1. PtAg2Au (R-3m, No. 166): DFT (r2SCAN) calculated band gap including spin-orbit coupling 0.00 eV
2. SrMg2InGe (I4mm, No. 107), (100)-oriented surface, d_slab = 9.1 Å: r2SCAN+SOC electron work function 3.39 eV